Calculated properties

intermetallic In2SnBi3 (P2_1/m, No. 11)
functional: r2SCAN+rVV10
avg. Bader vol. (In): 25.4 Å³
avg. Bader vol. (Sn): 28.7 Å³
avg. Bader vol. (Bi): 32.5 Å³

Hf3ZrN (Cm)
functional: r²SCAN
Hf 5d contribution to N(EF) in states per eV per Hf atom: 0.31
Zr 4d contribution to N(EF) in states per eV per Zr atom: 0.41
N 2p contribution to N(EF) in states per eV per N atom: 0.032